r²SCAN gives Sc2CrAuC (scandium chromium gold carbide) in P4/mmm, tetragonal an absorption of a small sphere in water (400 to 700 nm) of 18 μm²/μm³ and an absorption of a small sphere in water (700 to 1350 nm) of 7.4 μm²/μm³.